formula; space group; case; method; remark; result
SiN2; Pa-3; electrons in the conduction band; HSE06 with spin–orbit coupling; -; "Seebeck coefficient at 900 K and a carrier concentration of 1e+18 cm⁻³ -790 μV/K; Seebeck coefficient at 900 K and a carrier concentration of 1e+19 cm⁻³ -591 μV/K; Seebeck coefficient at 900 K and a carrier concentration of 1e+20 cm⁻³ -394 μV/K; Seebeck coefficient at 900 K and a carrier concentration of 1e+21 cm⁻³ -208 μV/K"
La2Cu2O2SeS; P4mm; holes; HSE06 with spin–orbit coupling; -; "Seebeck coefficient at 900 K and a carrier concentration of 1e+18 cm⁻³ 709 μV/K; Seebeck coefficient at 900 K and a carrier concentration of 1e+19 cm⁻³ 511 μV/K; Seebeck coefficient at 900 K and a carrier concentration of 1e+20 cm⁻³ 316 μV/K; Seebeck coefficient at 900 K and a carrier concentration of 1e+21 cm⁻³ 139 μV/K"
Y2ZnSe4; Fd-3m; electrons; r2SCAN with spin–orbit coupling; The undoped crystal's own electrons and holes change the coefficient by 10 μV/K or more up to 10¹⁸ per cm³ at 600 K and up to 10¹⁹ at 900 K, and the second set's often at heavier doping and lower temperature too. Those values hang on the gap, and on giving electrons and holes the same relaxation time. r2SCAN usually makes a gap too narrow. HSE06 gives these bands a gap of 0.91 eV; "Seebeck coefficient at 900 K and a carrier concentration of 1e+18 cm⁻³ -223 μV/K; Seebeck coefficient at 900 K and a carrier concentration of 1e+19 cm⁻³ -244 μV/K; Seebeck coefficient at 900 K and a carrier concentration of 1e+20 cm⁻³ -102 μV/K"
SrMgGe; Pnma; holes; r2SCAN with spin–orbit coupling; The undoped crystal's own electrons and holes change the coefficient by 10 μV/K or more up to 10¹⁹ per cm³ at 600 K and up to 10²⁰ at 900 K, and the second set's often at heavier doping and lower temperature too. Those values, of which some even have their sign reversed, hang on the gap, and on giving electrons and holes the same relaxation time. r2SCAN usually makes a gap too narrow. HSE06 gives these bands a gap of 0.35 eV; "Seebeck coefficient at 900 K and a carrier concentration of 1e+18 cm⁻³ -48 μV/K; Seebeck coefficient at 900 K and a carrier concentration of 1e+19 cm⁻³ 26 μV/K; Seebeck coefficient at 900 K and a carrier concentration of 1e+20 cm⁻³ 211 μV/K; Seebeck coefficient at 900 K and a carrier concentration of 1e+21 cm⁻³ 96 μV/K"